DFT results

rhombohedral zirconium titanium nitride Zr₃TiN₄ (space group R3̄m) / DFT-PBE / cell volume (hexagonal axes) 275.8 Å³ / number of formula units Z 3
tetragonal Mn₂HgCd intermetallic (space group I4/mmm) / DFT (r2SCAN) / volume of the conventional unit cell 144.1 Å³ / number of formula units Z 2
CuPt-ordered In2PAs (space group R3m) / DFT-PBEsol / cell volume (hexagonal axes, 12 atoms) 321.5 Å³
monoclinic In₃AlN₂As₂ (space group Cm) / PET-OMat-S (machine-learned potential) / cell volume V 355.5 Å³ / number of formula units Z 2
Cd2Zn2STe3 (space group R3m) / Stillinger-Weber (force field) / cell volume (hexagonal axes) 682.6 Å³ / number of formula units Z 3
trigonal Cd₂PCl (space group P3m1) / MACE-MPA-0+D3(BJ) (machine-learned potential) / unit-cell volume 109.0 Å³ / number of formula units Z 1 / volume per atom 27.25 Å³
orthorhombic NiCu₃Au₄ intermetallic (space group Pmmm) / DFT (r2SCAN) / cell volume 114.8 Å³ / number of formula units Z 1 / volume per atom 14.35 Å³
NbRhSn half-Heusler / hybrid DFT (HSE06) / unit cell volume 230.8 Å³ / number of atoms in the cell 12
delafossite CuFeO2 (space group R-3m) / SevenNet-0 (machine-learned potential) / volume of the conventional unit cell (hexagonal axes) 141.2 Å³ / number of formula units Z 3
LuPd2Si2 (space group I4/mmm) / DFT (r2SCAN) / unit cell volume (Z = 2) 165.6 Å³ / volume per atom 16.56 Å³
SrHgSbF (space group P4/nmm) / DFT (r2SCAN) / cell volume V 191.0 Å³ / number of atoms in the cell 8
tetragonal Rb₂MgHfO₂F₄ (space group P4/mmm) / DFT (r2SCAN) / volume of the conventional unit cell 140.9 Å³ / number of formula units Z 1 / volume per atom 14.09 Å³
trigonal Ge₂CuS₃ (space group P3̄m1) / LAK / volume of the conventional unit cell (Z = 1) 109.9 Å³
triclinic Ca₄CoHf₅Ti₅TaO₂₈ (space group P1) / r²SCAN+rVV10 / conventional cell volume 505.1 Å³ / number of atoms in the cell 44 / volume per atom 11.48 Å³
triclinic C₁₄H₆Dy₂K₂O₁₈ (space group P1̄) / r²SCAN+rVV10 / unit cell volume 477.1 Å³ / number of atoms in the cell 42
orthorhombic AlInSbBi (space group Pmm2) / hybrid DFT (HSE06) / unit-cell volume 133.8 Å³ / number of formula units Z 1
fergusonite dysprosium niobate / SevenNet-l3i5+D3(BJ) (machine-learned potential) / volume of the unit cell 298.4 Å³ / number of atoms in the cell 24
KTlCO3 (space group C2/c) / DFT (r2SCAN) / unit cell volume 391.2 Å³ / number of formula units Z 4
tetragonal Hg₂GeSiP₄ (space group I4̄) / r²SCAN+rVV10 / volume of the conventional unit cell (16 atoms) 344.0 Å³
tetragonal Ga₃PBi₂ (space group P4/mmm) / DFT-PBEsol / conventional cell volume 130.9 Å³ / number of formula units Z 1
tetragonal ordered Sc₀.₈Al₀.₂N (space group I4/m) / DFT-PBEsol / conventional cell volume (20 atoms) 212.9 Å³
monoclinic Fe₇Al₃ intermetallic (space group C2/m) / DFT (r2SCAN) / volume of the conventional unit cell (20 atoms) 246.2 Å³
cubic cesium magnesium cobalt fluoride Cs₄MgCo₃F₁₂ (space group Im3̄m) / PBE+U / volume of the conventional unit cell 623.2 Å³ / number of formula units Z 2
La3BiSe2 (space group P-3m1) / DFT-PBEsol / cell volume V 178.6 Å³ / number of atoms in the cell 6